Simulation summary

Formula; Symmetry; Functional; Result
NbTaLi2O4; Pmma, orthorhombic; r2SCAN+rVV10; cell volume (16 atoms) 153.9 Å³
ZnBa2N2; I4/mmm, tetragonal; MACE-MPA-0 (machine-learned potential); cell volume (10 atoms) 229.3 Å³
TiLi2Na2S4; I-42m, tetragonal; r2SCAN; "cell volume 437.6 Å³; number of formula units Z 2; volume per atom 24.31 Å³"
NbTi3Al4; P4/mmm; PBEsol; cell volume (8 atoms) 127.1 Å³
tantalum carbide (TaC); P-62m, hexagonal; PBE; "cell volume (6 atoms) 73.46 Å³; volume per atom 12.24 Å³"
LiSn4Te5; I4/mmm; r2SCAN+rVV10; "cell volume (20 atoms) 603.2 Å³; volume per atom 30.16 Å³"
AuGa4AlSb6; P3m1; PET-OMAD-S (machine-learned potential); cell volume (12 atoms) 343.2 Å³
α-Ti; P63/mmc; LDA; "cell volume 32.23 Å³; number of atoms in the cell 2"
CoNiYO4; P2_1/m, monoclinic; r2SCAN+U; "cell volume 604.8 Å³; number of atoms in the cell 56"
Hg7STe6; I-4m2, tetragonal; Stillinger-Weber (force field); cell volume (Z = 2) 905.1 Å³
LaCoIn6; P4/mmm; PET-OMat-S (machine-learned potential); "cell volume 198.7 Å³; number of formula units Z 1"
Co2Rh; Fd-3m, cubic; BEEF-vdW; "cell volume 297.8 Å³; number of atoms in the cell 24"